Simulation summary

* cubic Cl6FLi4V (space group F-43m, no. 216): r2SCAN+U density 2.00 g/cm³, energy above competing phases 47 meV/atom
* LiBi (space group P4/mmm): PBE (remark: doubtful) density of states within about 0.2 eV of the Fermi level 0.320 states/eV per atom
* NiWO4 (space group P2/c), (001) surface, 5.0 Å film: PBE surface energy 0.86 J/m²
* rhombohedral GdSn4V6 (space group R-3m, no. 166): r2SCAN density 7.78 g/cm³, cohesive energy 4.35 eV/atom, states at Fermi level 0.49 per eV per atom